Q: What does r²SCAN-L give for ScIrRhSi2 (space group I-4m2, no. 119)?
A: The cell volume V (10 atoms) is 156.4 Å³.

Task: estimate the vdW-DF3-opt1 result for BSCl (space group P21/m).
Answer: cell volume V 109.3 Å³ and number of formula units Z 2

Task: estimate the r2SCAN result for PbTi2O6 (space group Pbcn, no. 60).
Answer: cell volume V (36 atoms) 405.0 Å³

Q: What does r2SCAN give for W3Rh5 (space group Amm2)?
A: The cell volume V is 229.6 Å³ and the number of atoms in the cell is 16.

Q: What does PBEsol give for ScAl4Sb4P (space group I-4, no. 82)?
A: The cell volume V (20 atoms) is 562.9 Å³.

Task: estimate the r2SCAN result for chalcopyrite MgSiP2 (space group I-42d, no. 122).
Answer: cell volume V 332.8 Å³ and number of formula units Z 4

Task: estimate the MACE-MPA-0 (machine-learned potential) result for AuCuMn2Sb2 (space group Cm).
Answer: cell volume V 249.9 Å³ and number of atoms in the cell 12

Q: What does HSE06 give for NbPt (space group Amm2, no. 38)?
A: The cell volume V (Z = 6) is 197.1 Å³ and the volume per atom is 16.42 Å³.